When Ho4AlSe2 (space group Cmcm) (compare: mixture) is calculated with BEEF-vdW, the formation energy in BEEF-vdW is -1.038 eV per atom, the spread of the formation energy over BEEF-vdW's ensemble is 0.122 eV per atom, the spread of the energy above the mixture of its competing phases is 26 meV per atom and the share of the ensemble in which it lies below the mixture of its competing phases is 2 %.